Simulation summary

With HSE, we obtain for PdGa [P213] a cell volume V (Z = 4) of 118.5 Å³.